Calculated properties

With r2SCAN, we obtain for GaO4Sc3 (space group R-3, rhombohedral) an E_form of -3.2 eV per atom. Calculations on BaSr4Te5 (space group I4/mmm, tetragonal) with r²SCAN+rVV10 and r²SCAN yield an electron Fröhlich coupling constant of 1.63, an electron-polaron binding energy Eb of 33 meV, an electron polaron effective mass of 0.54 mₑ, a Fröhlich electron-phonon coupling parameter for holes of 1.78, an E_bind of the hole polaron of 36 meV and an effective mass of the hole polaron of 0.81 mₑ. With SevenNet-0 (machine-learned potential), we obtain for Co4Ge2LaSc3Si2 (space group I4mm, tetragonal) ((001)-plane biaxial strain: -2%) an energy relative to the unstrained structure of 5.155 meV atom⁻¹ and an average in-plane stress (tensile positive) of -2.407 GPa. With HSE06, we obtain for AgTi2 (space group I4/mmm, tetragonal) (uniaxial strain ε = -1% along [001]) a volume per atom of 17 Å^3/atom.